Simulation summary

Calculations on monoclinic LaNbO<sub>4</sub>(22-1) on top of monoclinic In<sub>2</sub>Ge<sub>2</sub>O<sub>7</sub>(110) with r²SCAN+rVV10 yield a work per unit area to separate the interface into two free surfaces of 1.48 J/m², a shortest film–substrate distance of 2.08 Å and an interfacial dipole of -0.425 eV.
Calculations on an Ag(001)/anatase-type TiO<sub>2</sub>(101) stack with r²SCAN+rVV10 (remark: this method failed a lab check: a work of adhesion's change between two substrates) yield a reversible work per unit area to separate the interface into two free surfaces of 0.670 J/m², an adhesion energy W<sub>ad</sub> (capped at twice the metal's surface energy) of 0.668 J/m² and an equilibrium contact angle of 119 °.
Calculations on rhombohedral CuCrO<sub>2</sub>(1-102) on top of monoclinic Ga<sub>2</sub>O<sub>3</sub>(100), lattice match 2 with r²SCAN+rVV10 yield a work per unit area to separate the interface into two free surfaces of 1.70 J/m², a shortest film–substrate distance of 1.91 Å and an interfacial dipole of 0.272 eV.
Calculations on cubic Mo<sub>3</sub>Si(110) on top of cubic AlAs(110) with r²SCAN+rVV10 (remark: this method failed a lab check: work of separation) yield a work per unit area to separate the interface into two free surfaces of 3.02 J/m².
Calculations on Pmc21 AlGaN2(100) [wurtzite (11-20)] on Pnma NaMgF3(010) with r²SCAN+rVV10 yield a work per unit area to separate the interface into two free surfaces of 1.96 J/m², a shortest film–substrate distance of 1.85 Å and an interfacial dipole of 1.32 eV.
With r²SCAN+rVV10, we obtain for tetragonal SnO<sub>2</sub>(100) on top of orthorhombic Cs<sub>2</sub>P<sub>3</sub>(001) a work per unit area to separate the interface into two free surfaces of 0.57 J/m², a shortest film–substrate distance of 2.90 Å and an interfacial dipole of 4.58 eV.
Calculations on hexagonal C(0001) on top of monoclinic MoTe<sub>2</sub>(001) with r²SCAN+rVV10 yield a work per unit area to separate the interface into two free surfaces of 0.325 J/m², a shortest film–substrate distance of 3.54 Å and a work function difference (film minus the substrate) of -0.473 eV.
Measurements on Au on Al2O3 find a work of adhesion of 0.265 J/m² (liquid metal, at metal's melting point). With r²SCAN+rVV10, we obtain for an Au(111)/β-gallia-type Al<sub>2</sub>O<sub>3</sub>(100) stack (remark: this method failed a lab check: a work of adhesion's change between two substrates) a reversible work per unit area to separate the interface into two free surfaces of 0.53 J/m², an adhesion energy W<sub>ad</sub> (capped at twice the metal's surface energy) of 0.53 J/m² and an equilibrium contact angle of 125 °.
With r²SCAN+rVV10, we obtain for P-31m Ta2N(10-10) on Fm-3m HfN(100) a work per unit area to separate the interface into two free surfaces of 3.09 J/m², a shortest film–substrate distance of 2.20 Å and a work function difference (film minus the substrate) of 2.06 eV.
Calculations on orthorhombic LaLuO<sub>3</sub>(100) on top of tetragonal BaSrTi<sub>2</sub>O<sub>6</sub>(100) [perovskite (110)] with r²SCAN+rVV10 yield a work per unit area to separate the interface into two free surfaces of 2.77 J/m², a shortest film–substrate distance of 1.98 Å and an interfacial dipole of -0.55 eV.
With r²SCAN+rVV10, we obtain for tetragonal AgGaTe<sub>2</sub>(101) on top of tetragonal AgInSe<sub>2</sub>(101), lattice match 2 a reversible work per unit area to separate the interface into two free surfaces of 0.92 J/m², a shortest cross-interface distance d<sub>min</sub> of 2.43 Å and an interfacial dipole of -0.09 eV.
With r²SCAN+rVV10, we obtain for cubic LaMg<sub>3</sub>(110) on top of cubic Cu(110), lattice match 4 a work per unit area to separate the interface into two free surfaces of 2.47 J/m², a shortest film–substrate distance of 2.48 Å and a work function difference (film minus the substrate) of -0.962 eV.